First-principles data

Y2Pd4ZnGe3 [P-4m2]; r²SCAN; unit cell volume: 181.5 Å³; number of formula units Z: 1
MgHg3Se4 [Pmm2]; GGA-PBEsol; cell volume: 226.2 Å³; number of atoms in the cell: 8
Gd2NH3 [P-3m1]; r²SCAN; cell volume: 65.40 Å³; number of atoms in the cell: 6
Ti3Zn5 [Pmmm]; GGA-PBEsol; cell volume (Z = 1): 116.6 Å³
CsInClBr [P4mm]; GGA-PBEsol; unit cell volume: 126.8 Å³; number of atoms in the cell: 4
Cu2CdGeTe4 [I-42m]; r2SCAN+rVV10; unit cell volume: 451.5 Å³; number of formula units Z: 2
Ge2C3 [R3m]; rev-vdW-DF2; unit-cell volume (hexagonal axes): 340.9 Å³; number of formula units Z: 6; volume per atom: 11.36 Å³
Mn6FeCo [P4/mmm]; r²SCAN; unit-cell volume (Z = 1): 101.9 Å³; volume per atom: 12.74 Å³
Zr3S2Se4 [C2/m]; r2SCAN+D3(BJ); unit cell volume (Z = 2): 445.5 Å³
LiScBr4 [Cmmm]; LDA; volume of the unit cell: 302.7 Å³; number of atoms in the cell: 12
Ta2W3Co4 [P-3m1]; EAM (force field); unit-cell volume (Z = 1): 129.5 Å³
ScFeAl [Amm2]; r²SCAN; unit cell volume (Z = 8): 389.0 Å³
Fe3Ge5Se2Te6 [Cm]; GGA-PBEsol; unit cell volume (Z = 2): 712.8 Å³; volume per atom: 22.28 Å³
Hf4As8O27 [P21]; r²SCAN; unit-cell volume: 1231 Å³; number of formula units Z: 2
CsRbSn2Bi2 [P-6m2]; r2SCAN+rVV10; cell volume V: 246.9 Å³; number of formula units Z: 1
CaAu7In2Si2 [C2/m]; r²SCAN; cell volume (Z = 2): 510.7 Å³
Al3SeS [P2/m]; LDA; cell volume V: 189.4 Å³; number of atoms in the cell: 10; volume per atom: 18.94 Å³
LiAlI4 [I-4]; r2SCAN+rVV10; unit cell volume: 459.7 Å³; number of formula units Z: 2
TiNbO3 [R-3]; r2SCAN+U; unit cell volume (hexagonal axes): 331.2 Å³; number of atoms in the cell: 30; volume per atom: 11.04 Å³
V3Cr2Al [P4/mmm]; r²SCAN; cell volume (6 atoms): 80.70 Å³
Ni4Al [I4/m]; r2SCAN+rVV10; unit-cell volume (10 atoms): 107.7 Å³
K2RuO3 [P63/m]; r²SCAN; unit cell volume (12 atoms): 253.8 Å³
FeNbF6 [P-1]; r2SCAN+U; volume of the conventional unit cell (Z = 1): 114.2 Å³
VIrSi2 [Pmc21]; MACE-MPA-0 (machine-learned potential); cell volume: 105.5 Å³; number of atoms in the cell: 8; volume per atom: 13.19 Å³